Simulation summary

* Pd6Au2CdAg3 (space group I4mm): GGA-PBEsol (remark: without LO-TO splitting) top optical phonon 203 cm-1
* Y2ZnRhO6 (space group P21/c): HSE calculated band gap 1.6 eV
* PtSnTe (space group Pca21): r2SCAN+SOC (remark: The undoped crystal's own electrons and holes change the coefficient by 10 μV/K or more up to 10¹⁹ per cm³ at 300 K, up to 10²⁰ at 600 K and up to 10²⁰ at 900 K, and the second set's often at heavier doping and lower temperature too. Those values hang on the gap, and on giving electrons and holes the same relaxation time. r2SCAN usually makes a gap too narrow. HSE06 gives these bands a gap of 0.17 eV) undoped conductivity over relaxation time (300 K) 0.74 ×10¹⁸ per Ω m s, undoped conductivity over relaxation time (600 K) 3.6 ×10¹⁸ per Ω m s, undoped conductivity over relaxation time (900 K) 8.4 ×10¹⁸ per Ω m s
* Heusler Co2MnGa (space group Fm-3m): r2SCAN+SOC orbital moments (spins along a, Co) 0.014 μB, orbital moments (spins along a, Mn) 0.013 μB
* Rb2Se2 (space group P-62m): r2SCAN+rVV10 and r2SCAN (remark: signs depend on the cell's orientation) piezoelectric strain coefficient (d11) -2.3 pC/N
* CaAgSCl (space group R3m): HSE calculated smallest direct gap 2.845 eV
* SrMg2As2 (space group P-3m1), interstitial As, in the growth that favours it most: r2SCAN+rVV10 with HSE06 band edges (remark: further charges may be stable) formation energy with Fermi level at valence band top (charge -3) 8.23 eV
* PbO2 (space group I41/amd): HSE calculated smallest direct gap 1.341 eV
* Pd3PtIn4 (space group R-3m): r²SCAN interband ε2 (0.5 eV) 27, interband ε2 (0.75 eV) 7.5, interband ε2 (1 eV) 3.7, interband ε2 (1.25 eV) 3.1, interband ε2 (1.5 eV) 2.9, interband ε2 (2 eV) 6.0
* BaPdO3 (space group Pm-3m): r²SCAN volume 13 Å³/atom
* Be2Zn3CdSe2Te4 (space group C2), uniaxially strained by -1% along [100]: GGA-PBEsol volume 25 Å³/atom
* Hf3Pd3Sb4 (space group I-43d), 121Sb Mössbauer parameters: r²SCAN isomer shift against InSb (Sb) 1.23 mm/s, quadrupole coupling (Sb) 5.40 mm/s, field gradient Vzz (Sb) -12.3 ×10²¹ V/m², field gradient's asymmetry (Sb) 0.00
* PrNiGa2 (space group Cmmm): r²SCAN plasma energy (a) 5.0 eV, plasma energy (b) 2.3 eV, plasma energy (c) 5.4 eV
* CaAgTeBr (space group R-3m), same cell size and shape as CaAgTeI: LDA mean electron mass 0.28 m_e
* Pd3Cu2Ag3 (space group Immm): r²SCAN colour CIELAB (L*) 81, colour CIELAB (a*) 1, colour CIELAB (b*) 5, colour CIELAB (C*) 5
* (011) Fe7Co surface (space group Immm), terminated by half a plane of Fe over Fe, Fe, Fe and Co: r²SCAN surface energy 2.7 J/m2
* KTl2TaO4 (space group Cm), -1% (001) biaxial strain: GGA-PBEsol calculated band gap 2.9 eV
* Ag16Cu8IrO4(PO4)7 (space group P1): r²SCAN net moment 0.0 μB/atom
* monoclinic LaNbO4, T = 300 K: r²SCAN median free path (heat carriers) 5.1 nm, median speed (heat carriers) 2.7 km/s, median lifetime (heat carriers) 2.2 ps
* Mg(VO)2(PO4)2 (space group C2/m): r2SCAN+U (remark: without LO-TO splitting) top optical phonon 1178 cm-1
* UCuGa (space group P63/mmc), (11-20) surface, ending in UCuGa over UCuGa: r²SCAN moment within spheres of topmost atoms (U) 2.61 μB
* Rb2S2 (space group Immm), at 300 K: r2SCAN+rVV10 median speed (heat carriers along the best direction) 1.6 km/s, median lifetime (heat carriers along the best direction) 15 ps
* orthorhombic OsB2: LAK energy of formation -0.2 eV/atom
* Ga3V8Mo4S24 (space group P1): r²SCAN calculated band gap 0.4 eV
* Rb2In2As2O7 (space group P-3m1): r2SCAN+SOC valence spin splitting 0.00 meV, valence spin splitting coefficient α 0.00 eV Å, conduction spin splitting 0.00 meV, conduction spin splitting coefficient α 0.00 eV Å
* Au2Ga2SeS3 (space group C2): r²SCAN (remark: has imaginary modes) electronic permittivity 7.57, refractive index 2.75, birefringence 0.525, reflectance below the gap 0.218, electronic polarisability 29.4 Å³ per formula unit, highest polar longitudinal frequency 384 cm-1
* Ge3AsP2 (space group C2/m), hole carriers: r2SCAN+SOC (remark: The undoped crystal's own electrons and holes change the coefficient by 10 μV/K or more up to 10¹⁹ per cm³ at 900 K, and the second set's often at heavier doping and lower temperature too. Those values hang on the gap, and on giving electrons and holes the same relaxation time. r2SCAN usually makes a gap too narrow. HSE06 gives these bands a gap of 1.07 eV) highest power factor over relaxation time (300 K) 6.4 ×10¹⁰ W/(m K² s), highest power factor over relaxation time (600 K) 15 ×10¹⁰ W/(m K² s), highest power factor over relaxation time (900 K) 22 ×10¹⁰ W/(m K² s)
* TaV5C6 (space group C2/m): r²SCAN elastic constant (C44) 237 GPa, elastic constant (C55) 235 GPa, elastic constant (C66) 215 GPa, elastic constant (C15) -23.0 GPa, elastic constant (C25) 13.5 GPa, elastic constant (C35) 1.6 GPa
* Pd2GeS6 (space group C2/m): HSE06+D3(BJ) calculated smallest direct gap 1.379 eV, median energy of the optical transitions 3.150 eV
* Y3CBi (space group Pm-3m): r2SCAN+rVV10 net moment 0.0 μB/atom
* AgAu4ZnAl2 (space group R-3m): r²SCAN interband ε2 (0.5 eV) 22, interband ε2 (0.75 eV) 21, interband ε2 (1 eV) 16, interband ε2 (1.25 eV) 13, interband ε2 (1.5 eV) 17, interband ε2 (2 eV) 19
* YZr5O12 (space group P1): r²SCAN spontaneous polarisation 115 μC/cm², switching barrier upper bound 246 meV/atom, ideal switching field upper bound 110 MV/cm, non-polar reference's energy above the crystal 137 meV/atom